GaGe₂Bi (space group I4̄2d) / Boltzmann equation in r2SCAN+rVV10 / ratio of coherence conductivity κc to total lattice thermal conductivity κL at 300 K (BTE with the r2SCAN functional): 0.63 % / mean relative phonon linewidth at 300 K (BTE, r2SCAN): 0.72 %
CaRu2O6 (space group P-31m) / Boltzmann equation in r2SCAN / ratio of coherence conductivity κc to total lattice thermal conductivity κL at 300 K (BTE with the r2SCAN functional): 2.72 % / mean relative phonon linewidth at 300 K (BTE, r2SCAN): 1.24 %
stannite-type Cu₂ZnSiS₄ / Boltzmann equation in r2SCAN / ratio of coherence conductivity κc to total lattice thermal conductivity κL at 300 K (BTE with the r2SCAN functional): 2.00 % / κph anisotropy ratio (max/min, 300 K, r2SCAN-BTE): 1.14 / lattice thermal conductivity along the least conductive direction at 300 K (BTE, r2SCAN): 7.02 W m-1 K-1 / mean relative phonon linewidth at 300 K (BTE, r2SCAN): 2.30 % / κl,avg at T = 300 K (r²SCAN): 7.7 W m-1 K-1
Mg₂HgZn₂S₅ (space group I4̄m2) / Boltzmann equation in r2SCAN / ratio of coherence conductivity κc to total lattice thermal conductivity κL at 300 K (BTE with the r2SCAN functional): 5.00 % / r2SCAN average phonon linewidth-to-frequency ratio at 300 K: 3.1 % / lattice thermal conductivity (κxx + κyy + κzz)/3 at 300 K (r2SCAN, BTE): 3.10 W m-1 K-1
BaBi2O6 (space group P-31m) / Boltzmann equation in r2SCAN / ratio of coherence conductivity κc to total lattice thermal conductivity κL at 300 K (BTE with the r2SCAN functional): 3.36 % / κph anisotropy ratio (max/min, 300 K, r2SCAN-BTE): 1.89 / r2SCAN phonon thermal conductivity κph in the direction of poorest heat conduction at 300 K: 2.61 W m-1 K-1 / mean relative phonon linewidth at 300 K (BTE, r2SCAN): 1.48 % / lattice thermal conductivity (κxx + κyy + κzz)/3 at 300 K (r2SCAN, BTE): 4.17 W m-1 K-1
Cu₂MgGeTe₄ (space group I4̄2m) / Boltzmann equation in r2SCAN / ratio of coherence conductivity κc to total lattice thermal conductivity κL at 300 K (BTE with the r2SCAN functional): 1.32 % / κph anisotropy ratio (max/min, 300 K, r2SCAN-BTE): 1.24 / lattice thermal conductivity along the least conductive direction at 300 K (BTE, r2SCAN): 5.55 W m-1 K-1 / mean relative phonon linewidth at 300 K (BTE, r2SCAN): 1.36 % / lattice thermal conductivity (κxx + κyy + κzz)/3 at 300 K (r2SCAN, BTE): 6.42 W m-1 K-1
InGa2N3 (space group Cmc21) / Boltzmann equation in r2SCAN / ratio of coherence conductivity κc to total lattice thermal conductivity κL at 300 K (BTE with the r2SCAN functional): 0.00 % / κph anisotropy ratio (max/min, 300 K, r2SCAN-BTE): 1.10 / lattice thermal conductivity along the least conductive direction at 300 K (BTE, r2SCAN): 62.91 W m-1 K-1 / r2SCAN average phonon linewidth-to-frequency ratio at 300 K: 0.3 % / κl,avg at T = 300 K (r²SCAN): 66.4 W m-1 K-1
Dy₅Ru₂Te₂ (space group Cmce) / Boltzmann equation in r2SCAN / ratio of coherence conductivity κc to total lattice thermal conductivity κL at 300 K (BTE with the r2SCAN functional): 40.00 % / r2SCAN average phonon linewidth-to-frequency ratio at 300 K: 6.5 %
CuIn₂AsTe₂ (space group I4̄m2) / Boltzmann equation in r2SCAN+rVV10 / ratio of coherence conductivity κc to total lattice thermal conductivity κL at 300 K (BTE with the r2SCAN functional): 0.90 % / κph anisotropy ratio (max/min, 300 K, r2SCAN-BTE): 1.50 / lattice thermal conductivity along the least conductive direction at 300 K (BTE, r2SCAN): 6.48 W m-1 K-1 / mean relative phonon linewidth at 300 K (BTE, r2SCAN): 1.36 % / average κ_lat (r2SCAN+vdW, 300 K): 8.7 W m-1 K-1
ZnBe₂S₃ (space group Fdd2) / Boltzmann equation in r2SCAN / ratio of coherence conductivity κc to total lattice thermal conductivity κL at 300 K (BTE with the r2SCAN functional): 2.00 % / mean relative phonon linewidth at 300 K (BTE, r2SCAN): 0.60 % / κl,avg at T = 300 K (r²SCAN): 19.8 W m-1 K-1
PrMoN2 (space group Pnma) / Boltzmann equation in r2SCAN / ratio of coherence conductivity κc to total lattice thermal conductivity κL at 300 K (BTE with the r2SCAN functional): 1.63 % / r2SCAN average phonon linewidth-to-frequency ratio at 300 K: 0.9 %